Crystal; Symmetry; Method; Result
platinum telluride (PtTe); P63/mmc, #194; DFT-LDA; "unit cell volume 83.40 Å³; number of formula units Z 2"
francium cesium titanium chloride (FrCsTiCl6); F-43m, #216; BEEF-vdW; "unit cell volume 1228 Å³; number of atoms in the cell 36; volume per atom 34.12 Å³"
ScGe2SbSe5; Cm, #8; r²SCAN+rVV10; "unit cell volume (18 atoms) 446.2 Å³; volume per atom 24.79 Å³"
Pd2Pt7AuAg intermetallic; Cm, #8; PET-OMat-S (machine-learned potential); unit cell volume (Z = 2) 349.1 Å³
barium indium selenide (BaIn2Se4); I422, #97; r²SCAN; "unit cell volume 446.1 Å³; number of formula units Z 2; volume per atom 31.86 Å³"
potassium zinc sulfide (K6ZnS4); P63mc, #186; r²SCAN; unit cell volume (22 atoms) 633.7 Å³
TlSnSbO6; P312; r²SCAN; "unit cell volume 115.6 Å³; number of formula units Z 1"
Ti2CO; R3m, #160; OFR2; unit cell volume (hexagonal axes, 12 atoms) 119.7 Å³
HfSnS3; Pnma; r²SCAN; "unit cell volume 494.2 Å³; number of atoms in the cell 20"
CuBTe2; I-42d; r²SCANh; "unit cell volume 345.0 Å³; number of atoms in the cell 16"
TaNb3S8; R3m; GFN1-xTB (tight binding); "unit cell volume (hexagonal axes) 577.6 Å³; number of atoms in the cell 36; volume per atom 16.05 Å³"
HgHf2Ti intermetallic; P4/mmm, #123; DFT-LDA; "unit cell volume 76.36 Å³; number of formula units Z 1"